Simulation summary

When CaFe5O7 (P21/m) is calculated with r²SCAN+U, the average Ca Bader charge is 1.57 e, the average Fe Bader charge is 1.60 e and the average O Bader charge is -1.37 e.